{"compound": "Mg3Zr3N", "space_group": "Fd-3m", "method": "r2SCAN", "remark": "metallic, and in good metals electrons carry most of the heat", "bulk over shear modulus": 1.75, "longitudinal sound speed [km/s]": 6.09, "transverse sound speed [km/s]": 3.47, "mean sound speed [km/s]": 3.85, "Debye temperature [K]": 433, "minimum lattice thermal conductivity [W/(m K)]": 1.0}
{"compound": "orthorhombic LiEuPSe4", "space_group": "No. 40", "system": "neutral lithium-on-phosphorus antisite (Li_P), 28-site supercell, all Δμ = 0 relative to the elemental phases", "method": "PBEsol", "defect formation energy [eV]": -0.23}
{"compound": "Ta2MnFe3", "space_group": "P63/mmc", "system": "(21-30) surface", "method": "r2SCAN", "surface energy [J/m²]": 2.90}
{"compound": "triclinic C10H7BrClNO", "space_group": "No. 2", "method": "r2SCAN+rVV10", "hole mass (at 4° from a) [m_e]": 7.2, "hole mass (at 15° from [111]) [m_e]": 22, "hole mass (at 16° from [01−1]) [m_e]": 48}
{"compound": "orthorhombic La2MnO2Se2", "space_group": "No. 36", "method": "r2SCAN", "mean electron mass [electron masses]": 0.74}
{"compound": "Ca5(PO4)3", "space_group": "P63/m", "method": "r2SCAN", "permittivity at 633 nm (ε1)": 3.1, "permittivity at 633 nm (ε2)": 0.02}
{"compound": "orthorhombic HfTaB2", "space_group": "No. 38", "method": "Eliashberg theory (on r2SCAN's linear response, with PBEsol's spin-orbit correction)", "Sommerfeld coefficient γ in r2SCAN, with any correction for spin-orbit coupling [mJ/(mol K²)]": 3.75, "superconducting temperature by anisotropic Eliashberg theory in r2SCAN, with any correction for spin-orbit coupling [K]": 0.0, "electron-phonon coupling λ": 0.32, "superconducting temperature by isotropic Eliashberg theory in r2SCAN, with any correction for spin-orbit coupling [K]": 0.0, "product of λ and the phonons' mean square energy in r2SCAN, with any correction for spin-orbit coupling [meV²]": 649, "logarithmic mean energy of the phonons that couple [meV]": 30.7}
{"compound": "AgSn2GeAs4", "space_group": "I-42m", "method": "r2SCAN+rVV10", "volume [Å³ per atom]": 26.9}
{"compound": "orthorhombic PNF2", "space_group": "No. 36", "system": "germanium-on-phosphorus substitution (Ge_P)", "method": "the study of a defect (r2SCAN+rVV10, along one configuration coordinate)", "width of the defect's emission band at half its height, at 300 K [eV]": 0.79, "defect's Huang-Rhys factor": 11.6}
{"compound": "orthorhombic La2Cu", "space_group": "No. 63", "method": "r2SCAN", "nearest neighbours (La–Cu) [Å]": 3.04}
{"compound": "triclinic C12H14N2O3S3", "space_group": "No. 2", "method": "r2SCAN+rVV10", "electrons per atom (filled shells, N 2p)": 3.5, "band centre from the valence band top (filled shells, N 2p) [eV]": -4.50, "electrons per atom (filled shells, S 3p)": 3.0, "band centre from the valence band top (filled shells, S 3p) [eV]": -4.21}
{"compound": "rhombohedral YbPuRu2", "space_group": "No. 166", "method": "r2SCAN", "plasma frequency [eV]": 3.75, "rms Fermi velocity [×10⁵ m/s]": 3.02, "resistivity times mean free path [×10⁻¹⁶ Ω m²]": 13.4, "lowest plasma frequency [eV]": 3.62, "highest plasma frequency [eV]": 4.01, "resistivity times mean free path along best axis [×10⁻¹⁶ Ω m²]": 10.8}
{"compound": "tetragonal RbLi2AgBr4", "space_group": "No. 121", "method": "r2SCAN+rVV10", "energy above hull [meV/atom]": 75, "cohesive energy [eV/atom]": 3.05, "density [g/cm³]": 3.85}
{"compound": "cinnabar (mercury sulfide)", "space_group": "No. 154", "system": "nitrogen-on-sulfur substitution (N_S)", "method": "r2SCAN+rVV10 with HSE06 band edges", "zero phonon line (electron capture at charge 0) [eV]": 1.23, "relaxation energy (electron capture at charge 0) [eV]": 0.61, "mean phonon energy (electron capture at charge 0) [meV]": 15, "lower bound on the Huang Rhys factor (electron capture at charge 0)": 41.7, "classical barrier to nonradiative capture (electron capture at charge 0) [eV]": 0.15, "emission peak if radiative (electron capture at charge 0) [eV]": 0.61}
{"compound": "monoclinic La6Au2C", "space_group": "No. 14", "method": "r2SCAN", "mean Bader charge (La) [e]": 1.07, "mean Bader charge (Au) [e]": -2.13, "mean Bader charge (C) [e]": -1.99}
{"compound": "monoclinic KSbB2O6", "space_group": "No. 9", "system": "calculated at 300 K", "method": "r2SCAN", "frequency below which heat is carried in 100 nm grains (50%) [cm-1]": 58}
{"compound": "hexagonal CaPdAl9", "space_group": "No. 194", "method": "r2SCAN", "absorption of a small sphere in water (400 to 700 nm) [μm²/μm³]": 7.9, "absorption of a small sphere in water (700 to 1350 nm) [μm²/μm³]": 2.8}
{"compound": "monoclinic LaAu3Ga2", "space_group": "No. 12", "method": "r2SCAN", "colour CIELAB (L*)": 81, "colour CIELAB (a*)": 1, "colour CIELAB (b*)": 11, "colour CIELAB (C*)": 11}
{"compound": "orthorhombic bismuth selenide", "space_group": "No. 62", "system": "chromium-on-bismuth substitution (Cr_Bi)", "method": "the study of a defect (r2SCAN+rVV10, along one configuration coordinate)", "width of the defect's emission band at half its height, at 300 K [eV]": 0.46, "defect's Huang-Rhys factor": 121.3}
{"compound": "Cd2Sn2As3P", "space_group": "C2", "method": "HSE06", "net moment [μB per atom]": 0.00}
{"compound": "melt-quenched amorphous Si4N2O5", "system": "cobalt-on-silicon substitution (Co_Si)", "method": "HSE06", "remark": "this method missed its lab check in oxides; a learned potential made the glass; HSE06 spreads holes too much in silica; only 2 of 6 sites gave a value", "standard deviation over sites of the vertical level above valence band (charge +1 to 0) [eV]": 0.29}
{"compound": "monoclinic In2Te2Se", "space_group": "No. 9", "method": "r2SCAN+SOC", "undoped Seebeck coefficient (600 K) [μV/K]": -596, "undoped Seebeck coefficient (900 K) [μV/K]": -420}
{"compound": "bowieite (rhodium(III) sulfide)", "system": "positive charge carriers (holes)", "method": "r2SCAN+SOC", "remark": "The undoped crystal's own electrons and holes change the coefficient by 10 μV/K or more up to 10¹⁹ per cm³ at 600 K and up to 10²⁰ at 900 K, and the second set's often at heavier doping and lower temperature too. Those values hang on the gap, and on giving electrons and holes the same relaxation time. r2SCAN usually makes a gap too narrow", "Seebeck coefficient at 900 K (doping 1e+18 per cm³) [μV/K]": 35, "Seebeck coefficient at 900 K (doping 1e+19 per cm³) [μV/K]": 124, "Seebeck coefficient at 900 K (doping 1e+20 per cm³) [μV/K]": 283, "Seebeck coefficient at 900 K (doping 1e+21 per cm³) [μV/K]": 164}
{"compound": "YScO3", "space_group": "P63cm", "system": "Co on Sc's site", "method": "HSE06", "transition level above valence band (+1/0) [eV]": 0.68, "transition level below conduction band (+1/0) [eV]": 4.19, "transition level above valence band (0/-1) [eV]": 1.81, "transition level below conduction band (0/-1) [eV]": 3.07}
{"compound": "orthorhombic CuBSeS", "space_group": "No. 24", "method": "r2SCAN", "elastic constant (C44) [GPa]": 79.1, "elastic constant (C55) [GPa]": 71.8, "elastic constant (C66) [GPa]": 82.3}
{"compound": "monoclinic KVO2(SeO4)·3H2O", "space_group": "No. 4", "method": "HSE06", "computed band gap [eV]": 4.60}
{"compound": "Sc8Zr2ZnHg", "space_group": "I4/mmm", "method": "r2SCAN+SOC", "energy of formation [eV per atom]": -0.14}
{"compound": "Rb3NaRu2O8", "space_group": "P-3m1", "method": "r2SCAN", "electrons per atom (filled shells, Rb 4p)": 6.0, "band centre from the valence band top (filled shells, Rb 4p) [eV]": -10.40, "electrons per atom (filled shells, Ru 4d)": 5.5, "band centre from the valence band top (filled shells, Ru 4d) [eV]": -5.75, "electrons per atom (filled shells, O 2p)": 4.8, "band centre from the valence band top (filled shells, O 2p) [eV]": -3.74}
{"compound": "Zn2Sn2SbP3", "space_group": "C2", "method": "r2SCAN", "density [g/cm³]": 4.92, "energy above competing phases [meV/atom]": 34, "cohesive energy [eV/atom]": 2.97}
{"compound": "rhombohedral La3Au3SbP2H3", "space_group": "No. 146", "method": "PBEsol", "remark": "doubtful: the gap is so narrow that the bands may be inverted", "mean electron mass [electron masses]": 0.13}
{"compound": "trigonal BaMgPt2Si2", "space_group": "No. 164", "method": "r2SCAN", "interband ε2 (3 eV)": 8.9, "interband ε2 (5 eV)": 6.3}
{"compound": "skutterudite cobalt triantimonide", "expt.": "formation enthalpy -67 kJ/mol, or -0.174 eV/atom (skutterudite)", "method": "r2SCANh", "energy of formation [eV per atom]": -0.11}